Calculated properties

r²SCAN+U run on AgZnCo2F8 [Cmmm] finished: electrons per atom (filled shells, Ag 4d) = 9.4, band centre from the valence band top (filled shells, Ag 4d) = -2.64 eV, electrons per atom (filled shells, Zn 3d) = 10, band centre from the valence band top (filled shells, Zn 3d) = -3.93 eV, electrons per atom (filled shells, Co 3d) = 7.1, band centre from the valence band top (filled shells, Co 3d) = -2.43 eV
r²SCAN run on Rh2InSi [Pmmn] finished: states at the Fermi level = 0.30 per eV per atom
HSE06 run on PdFeCl4 [I-4, tetragonal], Cr substituting for Fe, on 1 of 4 sublattice sites finished: calculated widest gap near the Fermi level = 1.388 eV, calculated gap between filled and empty levels = 1.388 eV, net spin moment of the cell = 14 μB, largest spin moment on one atom = 3.971 μB
HSE06 run on HfTiF6 [R-3m, rhombohedral] finished: electronic permittivity = 2.12, refractive index = 1.46, birefringence = 0.013, reflectance below the gap = 0.035, electronic polarisability = 9.12 Å³ per formula unit
r²SCAN run on Y4Ga2Ge5 [P2/m] finished: volume = 21.2 Å³ per atom
r²SCAN run on HgCd2O3 [R-3m, rhombohedral], excess electron self-trapped as a small polaron (remark: no self-trapped carrier was found) finished: trapping energy = 0.00 eV
r²SCAN with HSE06 band edges run on Bi3Ga5O12 [Ia-3d, cubic], Cl substituting for O finished: transition level above valence band (+1/-1) = 3.39 eV, transition level below conduction band (+1/-1) = 1.01 eV
r²SCAN+rVV10 run on cubic In2O3(100) grown on tetragonal Cu2ZnGeS4(001) finished: shortest distance across = 1.78 Å
r²SCAN run on Ti4SnC2Se [P-6m2] finished: bulk modulus = 154 GPa
r²SCAN with HSE06 band edges run on MgP2O6 [C2/c], interstitial Mg (remark: further charges may be stable) finished: emission width at 300 K (hole capture at charge 0) = 0.86 eV
GGA-PBEsol run on LaAuPb [P6_3mc, hexagonal], under +1.5% shear between [1-100] and [0001] (remark: without LO-TO splitting) finished: highest zone-center phonon frequency = 137 cm⁻¹
HSE06 run on SrLa2Co2ThO8 [P4/mmm] finished: largest atomic moment = 2.51 μB, magnetisation = 0.00 T, lead of parallel spins over the best other order = -95 meV per magnetic atom
r²SCAN+rVV10 run on Mg3Zn12GeF32 [C2], (110) surface finished: surface energy = 0.66 J/m²
LDA run on K2InH5 [P4/mmm, tetragonal] finished: lowest optical phonon at the zone centre (negative if imaginary) = 70.79 cm⁻¹
r²SCAN run on Rb2CeO3 [C2/m, monoclinic] finished: highest phonon frequency = 520 cm-1, mean phonon frequency = 208 cm-1, Debye temperature of the mean phonon frequency = 399 K, widest phonon gap = 7 cm-1, zero point energy = 38.7 meV/atom, isochoric specific heat at 298 K = 0.375 J/(g K)
r²SCAN+rVV10 run on Nb3Te2 [I4/mmm, tetragonal] finished: vibrational free energy (50 K) = 27 meV/atom, vibrational free energy (100 K) = 23 meV/atom, vibrational free energy (200 K) = 3 meV/atom, vibrational free energy (298 K) = -29 meV/atom, vibrational free energy (600 K) = -170 meV/atom, vibrational free energy (1000 K) = -416 meV/atom
r²SCAN+rVV10 shifted to the HSE06 gap run on Na8Sb2Se [Immm] finished: refractive index at 589 nm (along a) = 2.98, refractive index at 589 nm (along b) = 3.09, refractive index at 589 nm (along c) = 3.06
MACE-MPA-0+D3(BJ) (machine-learned potential) run on Ga2Al2P3Sb [Cm, monoclinic] finished: volume = 22.0 Å³ per atom
SevenNet-l3i5 (machine-learned potential) run on Nb4V2C3 [P31m, trigonal] finished: volume = 13.3 Å³ per atom
r²SCAN+U run on Ba2NpMoO6 [C2/m] finished: electron density of states mass = 4.3 m_e, effective density of conduction states at 300 K = 2.3e+20 per cm³, distance to the next conduction band of its spin = 0.05 eV, hole mass = 4.2 m_e, hole density of states mass = 5.4 m_e, effective density of valence states at 300 K = 3.1e+20 per cm³
r²SCAN with HSE06 band edges run on monoclinic La2SiO5, Si self-interstitial, defect formation energy minimized over growth conditions (remark: further charges may be stable) finished: formation energy with Fermi level in mid gap = 1.75 eV
r²SCAN run on Sr2AuGe3 [Fmmm, orthorhombic] finished: reflectance (450 nm) = 43 %, reflectance (550 nm) = 45 %, reflectance (633 nm) = 40 %, reflectance (650 nm) = 40 %
HSE06 with spin–orbit coupling run on AgMg2AlS4 [I-42m], holes finished: Seebeck coefficient at 300 K (doping 1e+18 per cm³) = 701 μV/K, Seebeck coefficient at 300 K (doping 1e+19 per cm³) = 503 μV/K, Seebeck coefficient at 300 K (doping 1e+20 per cm³) = 308 μV/K, Seebeck coefficient at 300 K (doping 1e+21 per cm³) = 134 μV/K
r²SCAN run on CaMgSe2 [R3m] finished: hole mass (in the ab plane) = 3.6 m_e, hole mass (along c) = 0.20 m_e